DFT results

ScAlIn2 [P4/mmm] by PBEsol -> longitudinal wave speed cL in a polycrystal 4.494 km s⁻¹, shear sound speed (polycrystalline) 2.513 km s⁻¹, elastic Debye temperature θD 305.5 K
Li2AgAl [F-43m] by PET-OMAD-S (machine-learned potential) -> longitudinal wave speed cL in a polycrystal 4.644 km s⁻¹, shear sound speed (polycrystalline) 2.555 km s⁻¹, elastic Debye temperature θD 342.8 K
Lu3InC [Pm-3m] by PET-OMAD-S (machine-learned potential) -> longitudinal wave speed cL in a polycrystal 4.137 km s⁻¹, shear sound speed (polycrystalline) 2.525 km s⁻¹, elastic Debye temperature θD 300.6 K
T2-MgAl2C2 [P-3m1], -1% uniaxial strain along [11-20] by PBEsol -> longitudinal wave speed cL in a polycrystal 9.482 km s⁻¹, shear sound speed (polycrystalline) 5.667 km s⁻¹, elastic Debye temperature θD 831.2 K
NbMo2B6 [R-3m] by PBEsol -> longitudinal wave speed cL in a polycrystal 8.528 km s⁻¹, shear sound speed (polycrystalline) 4.797 km s⁻¹, elastic Debye temperature θD 769.4 K
ordered Si0.875Ge0.125 [P-43m] by PBE -> longitudinal wave speed cL in a polycrystal 7.872 km s⁻¹, shear sound speed (polycrystalline) 4.757 km s⁻¹, elastic Debye temperature θD 569.0 K
HgTe (mercury telluride) [F-43m], P = 8 GPa by PBEsol -> longitudinal wave speed cL in a polycrystal 3.216 km s⁻¹, shear sound speed (polycrystalline) 0.983 km s⁻¹, elastic Debye temperature θD 106.8 K [measured: HgTe (F-43m) at ambient pressure: longitudinal speed of sound 2.76 km/s (298 K); HgTe (zinc blende, F-43m) at ambient pressure: Debye temperature 142 K (from elastic constants)]
Al3InAsSb3 [Pm] by PET-OMAD-S (machine-learned potential) -> longitudinal wave speed cL in a polycrystal 4.312 km s⁻¹, shear sound speed (polycrystalline) 2.408 km s⁻¹, elastic Debye temperature θD 260.6 K
alpha-aluminum hydride, ε_biax = +1% in the (10-10) plane by PBEsol -> longitudinal wave speed cL in a polycrystal 8.047 km s⁻¹, shear sound speed (polycrystalline) 5.551 km s⁻¹, elastic Debye temperature θD 898.4 K
L12 AuCu3 by PET-OMAD-S (machine-learned potential) -> longitudinal wave speed cL in a polycrystal 4.138 km s⁻¹, shear sound speed (polycrystalline) 1.961 km s⁻¹, elastic Debye temperature θD 281.0 K [measured: Debye temperature 285 K (calorimetric, low-temperature limit)]
Zn4TeSe3 [P-43m] by vdW-DF-cx -> longitudinal wave speed cL in a polycrystal 4.131 km s⁻¹, shear sound speed (polycrystalline) 2.081 km s⁻¹, elastic Debye temperature θD 238.2 K
HfSTe [F-43m] by PET-OMAD-S (machine-learned potential) -> longitudinal wave speed cL in a polycrystal 2.869 km s⁻¹, shear sound speed (polycrystalline) 1.500 km s⁻¹, elastic Debye temperature θD 167.4 K
alpha-magnesium hydride [P4_2/mnm], shear strain of +2.25% between the [001] and [100] directions by PBEsol -> longitudinal wave speed cL in a polycrystal 8.085 km s⁻¹, shear sound speed (polycrystalline) 4.730 km s⁻¹, elastic Debye temperature θD 724.3 K
zinc-blende indium phosphide [F-43m], ε_biax = -0.75% in the (111) plane by PBEsol -> longitudinal wave speed cL in a polycrystal 4.844 km s⁻¹, shear sound speed (polycrystalline) 2.585 km s⁻¹, elastic Debye temperature θD 293.7 K [measured: unstrained InP (F-43m): longitudinal speed of sound 5.16 km/s, transverse speed of sound 3.1 km/s, Debye temperature 425 K (quoted as acoustic-phonon Debye temperature, approximate)]
cubic antiperovskite Ca3NSb, under uniaxial strain of +3.6% in the [001] direction by PBEsol -> longitudinal wave speed cL in a polycrystal 5.736 km s⁻¹, shear sound speed (polycrystalline) 3.660 km s⁻¹, elastic Debye temperature θD 423.1 K
ScInN2 [P4/mmm], +1.2% shear strain between [001] and [110] by PBEsol -> longitudinal wave speed cL in a polycrystal 7.368 km s⁻¹, shear sound speed (polycrystalline) 4.295 km s⁻¹, elastic Debye temperature θD 621.7 K